DFT results

1. carbon (Immm), monovacancy (VC): the study of a defect in DD-RSH-CAM (with r²SCAN+rVV10's lattice and size correction) DD-RSH-CAM acceptor transition level of the defect relative to the valence band maximum 1.44 eV, DD-RSH-CAM energy separation between the deepest carbon vacancy level and the closer band edge 0.36 eV, depth of the defect donor level below the conduction band edge (DD-RSH-CAM functional) 1.51 eV